DFT results

Q: What does DFT (r2SCAN) give for Mn₄Ni₃Cu₈Au (P4/mmm, #123)?
A: The total spin moment per formula unit is 0.00 μB.

Q: What does r²SCAN+U give for orthorhombic perovskite calcium titanate?
A: The total spin moment per formula unit is 0.00 μB.

Task: estimate the DFT (r2SCAN) result for TlEr₂In₃O₉ (P6₃cm, #185) (remark: 4f moments left out).
Answer: total spin moment per formula unit 0.00 μB

Q: What does r²SCAN+U give for MgMn5Ti(PO4)6 (P1)?
A: The total spin moment per formula unit is 13.00 μB.